Formula	Space group	Functional	Real relative permittivity (n² − k²) at 633 nm	Imaginary permittivity ε″ at 633 nm
LaYGe3	No. 63	DFT-r2SCAN	-2.0	17
Zr2RhIn	No. 123	DFT-r2SCAN	2.3	19
LaRh3Sb	No. 74	DFT-r2SCAN	-4.0	23
Y4AsSe3	No. 139	DFT-r2SCAN	-1.9	1.5